First-principles data

AgLaPdPtAl2 (space group P2/m) (1 + 1 superlattice) was studied in r2SCAN, where its mean interatomic distance between platinum and its 10 nearest neighbouring atoms equals 2.874 Å and its mean interatomic distance between palladium and its 10 nearest neighbouring atoms equals 2.883 Å.